First-principles data

| crystal | symmetry | system | theory | remark | result | experiment |
|---|---|---|---|---|---|---|
| Mn5Sb | No. 65 | - | r2SCAN | - | interband part of Im ε(ω) at a photon energy of 0.5 eV 54; interband part of Im ε(ω) at a photon energy of 0.75 eV 36; interband part of Im ε(ω) at a photon energy of 1 eV 25; interband part of Im ε(ω) at a photon energy of 1.25 eV 23; interband part of Im ε(ω) at a photon energy of 1.5 eV 22; interband part of Im ε(ω) at a photon energy of 2 eV 17 | - |
| glassy Si–Sr–B–Mg–O–N (20 at.% Si, 10.9 at.% Sr, 9.6 at.% B, 3 at.% Mg, 32.8 at.% O and 23.7 at.% N) | - | - | r²SCAN with HSE06's shift | a learned potential made the glass | calculated Tauc band gap 4.910 eV; refractive index n at λ = 633 nm 1.753 | - |
| D019 Mn3Ge | - | - | r2SCAN | - | spin magnetic moment of Mn 3.67 Bohr magnetons | ordered moment 2 μB (hexagonal, for Mn, neutron diffraction) |
| RhVO4 | Pnc2 | no spin | r²SCAN+U | - | volume 10 Å3/atom | - |
| In5Te6(130) | No. 12 | - | r²SCAN+rVV10 | - | surface energy γ 0.5 J/m2 | - |
| MnCo2As2 | No. 139 | - | r²SCAN+rVV10 | - | enthalpy of formation -0.2 eV/atom | - |
| LaRh6Ge4 | P-6m2 | - | r2SCAN | - | spectral reflectance R(λ) at 450 nm 52 %; spectral reflectance R(λ) at 550 nm 51 %; spectral reflectance R(λ) at 633 nm 55 %; spectral reflectance R(λ) at 650 nm 56 % | - |
| AlTe | No. 164 | - | AFQMC | - | cohesive energy (E_coh) 3.473 eV/atom | - |
| InCrSe2 | No. 160 | - | r2SCAN | - | interband part of Im ε(ω) at a photon energy of 3 eV 13; interband part of Im ε(ω) at a photon energy of 5 eV 7.9 | - |
| NbVCo2Si2 | No. 6 | - | r2SCAN | - | convex hull distance ΔE_hull 56 meV per atom; cohesive energy (E_coh) 5.54 eV/atom; density 6.36 g/cm³ | - |
| TiSnSe2 | R-3m | - | r2SCAN | - | principal EFG component Vzz at the Se site 7.31 ×10²¹ V/m²; asymmetry parameter η of the Se EFG tensor 0.00 | - |
| PtCuAu6 | No. 123 | - | r2SCAN | - | bulk modulus K 167 GPa | - |
| TlTaS3 | No. 62 | substitutional Pb impurity at the Tl site, in the growth limit that most favours this defect | r²SCAN with HSE06 band edges | - | formation energy with the Fermi level at midgap -0.20 eV | - |
| glassy SiC1.857 (2.462 g/cm3) | - | - | r²SCAN+rVV10 | a learned potential made the glass | Cahill-Pohl minimum thermal conductivity at 300 K 1.5 W/(m K); κ_min (Cahill-Pohl, high-T limit) 2.3 W/(m K); longitudinal sound velocity 9.83 km/s; transverse sound velocity 5.91 km/s | - |
| Tl2Te | No. 164 | - | HSE06+D3 | - | calculated Eg^dir 0.96 eV; density 8.94 g/cm³; energy above the convex hull of competing phases 9 meV per atom | - |
| Ba3Ga2SnO8 | No. 164 | - | r2SCAN | - | DOS effective mass md* of the conduction band 0.39 m_0; 300 K effective density of conduction-band states NC 6.2e+18 cm^-3; energy of the next conduction band above the lowest one 2.25 eV; mh 8.1 m_0; m*_DOS,h 12 m_0; effective density of states at the valence band edge at 300 K 9.9e+20 cm^-3 | - |
| beta-GaTe | - | electrons | PBEsol on HSE06 bands with spin–orbit coupling | - | total density-of-states effective mass at 300 K 0.60 m_0; effective DOS N_eff (T = 300 K) 1.2 ×10¹⁹ per cm³; modeled Seebeck coefficient at a carrier concentration of 1 × 10¹⁸ cm⁻³ and 300 K -380 μV K⁻¹; highest model-predicted power factor (PF) at 300 K 16 μW/(cm K²); high-frequency dielectric constant 8.50; static relative permittivity 10.3 | - |
| calciborite (CaB2O4) | Pccn | (010) surface, ending in O over Ca, from the bulk band edges | HSE06 | - | VBM depth below vacuum 7.6 eV | - |
| Tl2BaMoCl8 | No. 10 | - | HSE06 | - | magnitude of the largest Mo magnetic moment within atomic spheres 1.39 Bohr magnetons | - |
| Pb2CdSnTe4 | No. 99 | (110) in-plane biaxial strain of -2.4%, no out-of-plane cell relaxation | HSE06 | - | D(E) averaged from about 0.2 eV below to about 0.2 eV above EF 0.050 states/eV per atom; ΔE vs. the undeformed cell 15.18 meV per atom; average of the two in-plane principal stresses (tension taken as positive) -3.357 GPa | - |
| Na2TcPb | No. 57 | - | r2SCAN | - | volume 26 Å3/atom | - |
| C6H9AsO6 | R3c | - | r²SCAN+rVV10 | - | convex hull distance ΔE_hull 145 meV per atom; cohesive energy (E_coh) 4.63 eV/atom; density 1.91 g/cm³ | - |
| KZnSbBr2Cl4 | No. 5 | - | HSE06 | - | density 3.083 g/cm³; avg. NN distance rNN 2.616 Å; length of lattice vector a 6.896 Å; unit-cell edge length b 11.66 Å; c lattice constant 7.086 Å; conventional-cell β 93.52 degrees | - |
| AcFeO6Br | P312 | on the lattice of AcFeO6I | rSCAN | doubtful | total magnetic moment per atom 0.3 Bohr magnetons per atom | - |